{"compound": "CrCo5", "space_group": "P4/mmm", "method": "PBEsol+DMFT", "highest long-lived on-site d-electron moment in the paramagnetic (PM) phase [Bohr magnetons]": 0.639, "highest instantaneous on-site magnetic moment of the d electrons [Bohr magnetons]": 2.017, "quasiparticle mass enhancement 1/Z": 1.871}
{"compound": "Sr5In", "space_group": "Cmmm", "method": "DFT (r2SCAN)", "magnetization M [μ_B/atom]": 0.00}
{"compound": "Tl2ScNpS4", "space_group": "P2/m", "method": "r2SCAN+rVV10", "Tl 6s PDOS per atom integrated over occupied states": 1.9, "occupied Tl 6s band center relative to the valence band maximum [eV]": -5.63, "Tl 6p PDOS per atom integrated over occupied states": 0.9, "Sc 3d PDOS per atom integrated over occupied states": 1.6, "Np 6d PDOS per atom integrated over occupied states": 2.0, "Np 5f PDOS per atom integrated over occupied states": 4.2}
{"compound": "Mg2NiTa2O8", "space_group": "C2/c", "system": "at a temperature of 300 K", "method": "r2SCAN+U", "phonon thermal conductivity (κph) [W/m-K]": 5.5, "isotopically pure κph [W/m-K]": 5.5, "lattice contribution to the thermal conductivity with 100 nm grains [W/m-K]": 3.7, "phonon thermal diffusivity [mm²/s]": 2.0, "constant-volume heat capacity [MJ/(m³ K)]": 2.81, "heat-capacity-weighted relative anharmonic linewidth (% of phonon frequency)": 1.6}
{"compound": "ZnVSiO5", "space_group": "P-1", "system": "at a temperature of 300 K", "method": "r2SCAN+U", "phonon thermal conductivity (κph) [W/m-K]": 4.4, "isotopically pure κph [W/m-K]": 4.4, "lattice contribution to the thermal conductivity with 100 nm grains [W/m-K]": 3.4, "phonon thermal diffusivity [mm²/s]": 1.7, "constant-volume heat capacity [MJ/(m³ K)]": 2.65, "heat-capacity-weighted relative anharmonic linewidth (% of phonon frequency)": 2.8}
{"compound": "Mg3Zn4Al2", "space_group": "C2/m", "method": "DFT (r2SCAN)", "plasma frequency ωp [eV]": 7.16, "rms electron group velocity at EF [×10⁵ m/s]": 10.2, "λ × ρ0 [×10⁻¹⁶ Ω m²]": 10.3, "lowest plasma frequency ωp [eV]": 6.69, "highest plasma frequency ωp in any direction [eV]": 7.91, "product of resistivity and electron mean free path along the most favourable axis [×10⁻¹⁶ Ω m²]": 8.83}
{"compound": "SrTaF7", "space_group": "P21/m", "method": "DFT (r2SCAN)", "average electron effective mass [m_0]": 15.00}
{"compound": "MnCN2 (manganese(II) carbodiimide)", "space_group": "R-3m", "system": "at a temperature of 600 K", "method": "DFT (r2SCAN)", "50% thermal conductivity accumulation frequency [cm⁻¹]": 95, "90% thermal conductivity accumulation frequency [cm⁻¹]": 229}
{"compound": "Na3MnTi2Se6", "space_group": "P-1", "method": "DFT (r2SCAN)", "effective valence band density of states (300 K) [per cm³]": 1.2e+20, "E(VB) − E(VB−1) in the spin channel of the valence-band maximum [eV]": 0.26, "ΔE to VB top of opposite spin [eV]": 0.66}
{"compound": "RhAuBi3", "space_group": "P21/c", "method": "r2SCAN+rVV10", "ΔEf [eV per atom]": -0.08}
{"compound": "SrV2O6 (strontium metavanadate)", "space_group": "C2/c", "system": "holes", "method": "HSE06+SOC", "remark": "The holes are so heavy that they may hop rather than move in bands, which the calculation assumes", "Seebeck coefficient at 900 K and a carrier concentration of 1e+18 cm⁻³ [μV K⁻¹]": 887, "Seebeck coefficient at 900 K and a carrier concentration of 1e+19 cm⁻³ [μV K⁻¹]": 689, "Seebeck coefficient at 900 K and a carrier concentration of 1e+20 cm⁻³ [μV K⁻¹]": 490, "Seebeck coefficient at 900 K and a carrier concentration of 1e+21 cm⁻³ [μV K⁻¹]": 293}
{"compound": "BaSn(AsO4)2", "space_group": "C2/m", "method": "DFT (r2SCAN)", "remark": "without LO-TO splitting", "highest phonon wavenumber at q = 0 (without LO–TO splitting) [cm⁻¹]": 926}
{"compound": "WSTe/ZrS2 bilayer", "method": "r2SCAN+rVV10", "remark": "unreliable, as it has next to no gap", "adhesion energy [meV/Å^2]": 16.9, "vdW gap width [angstrom]": 3.58, "interface dipole Δ [eV]": -0.683}
{"compound": "La5CoGa", "space_group": "C2/c", "method": "DFT (r2SCAN)", "La 5d PDOS per atom integrated over occupied states": 2.3, "DOS-weighted average of E − EF over occupied La 5d states [eV]": -1.37, "La 4f PDOS per atom integrated over occupied states": 0.2, "DOS-weighted average of E − EF over occupied La 4f states [eV]": -1.14, "Co 3d PDOS per atom integrated over occupied states": 7.9, "DOS-weighted average of E − EF over occupied Co 3d states [eV]": -1.90}
{"compound": "trigonal Si3N4(10-10)/cubic Si(110) stack", "method": "r2SCAN+rVV10 with HSE06 band edges", "valence band offset of Si3N4 with respect to Si [eV]": -2.17, "conduction band offset of Si3N4 with respect to Si [eV]": 2.86, "measured": "the interface of Si with Si3N4 (amorphous): valence band offset = 1.95 eV (in size, film, (001) face, face is that of the Si substrate), conduction band offset = 2.2 eV (Si3N4's edge is the higher)"}
{"compound": "ordered In0.125Ga0.875Se0.75S0.25", "space_group": "P3m1", "system": "+2% uniaxial strain parallel to [11-20]", "method": "r2SCAN+D3(BJ)", "total energy per atom referenced to zero strain [meV/atom]": 2.687, "applied uniaxial stress (σ > 0 for tension) [GPa]": 1.727}
{"compound": "C3H9B3Cl9N3Si3", "space_group": "R3c", "method": "hybrid DFT (HSE06)", "calculated energy gap [eV]": 6.32}
{"compound": "V3Cu", "space_group": "Cmmm", "system": "on the lattice of V3Pd", "method": "DFT (PBEsol)", "bulk resistivity at room temperature [μΩ·cm]": 40.2}
{"compound": "TlNi2S2", "space_group": "I4/mmm", "method": "r2SCAN+SOC", "Ni orbital moment for magnetization along the c axis [Bohr magnetons]": 0.093, "S orbital moment for magnetization along the c axis [Bohr magnetons]": -0.005, "orbital moment of Ni for a-axis magnetisation [Bohr magnetons]": 0.052, "orbital moment of S for a-axis magnetisation [Bohr magnetons]": -0.001}
{"compound": "ZnGaON", "space_group": "R3m", "system": "temperature: 300", "method": "DFT (r2SCAN)", "lattice thermal conductivity along the most conductive direction at 300 K (BTE, r2SCAN) [W/m-K]": 60.47, "Tr(κL)/3 of the isotopically pure material at 300 K (BTE, r2SCAN functional) [W/m-K]": 63.34, "fractional four-phonon contribution to the inverse lifetime of heat-carrying phonons at 300 K from Boltzmann transport theory at the r2SCAN level [%]": 6.0, "Λ50 at 300 K (phonon BTE, r2SCAN) [nm]": 187.4, "r2SCAN phonon thermal conductivity in the a direction at 300 K from Boltzmann transport theory [W/m-K]": 60.47, "lattice thermal cond. κ_latt ∥ b (T = 300 K, r2SCAN, Boltzmann eq.) [W/m-K]": 60.47}
{"compound": "In4GaAlN6", "space_group": "P3", "system": "shear strain of +4.5% between the [11-20] and [1-100] directions", "method": "DFT (r2SCAN)", "total energy per atom referenced to zero strain [meV/atom]": 6.328, "shear stress component [GPa]": 3.240}
{"compound": "Sc2PC", "space_group": "R-3m", "system": "constrained to the Sc2PO lattice", "method": "N12", "basal-plane ρλ [10⁻¹⁶ Ω m²]": 9.176, "ρ × λ parallel to the c axis [10⁻¹⁶ Ω m²]": 11.33}
{"compound": "Co2IrAl4", "space_group": "R-3m", "system": "constrained to the Co2NiAl4 lattice", "method": "DFT (LDA)", "calculated energy gap [eV]": 0.00}
{"compound": "BaPdCuGa2", "space_group": "P4/nmm", "method": "DFT (r2SCAN)", "(ρλ)_max (worst transport axis) [×10⁻¹⁶ Ω m²]": 31.7}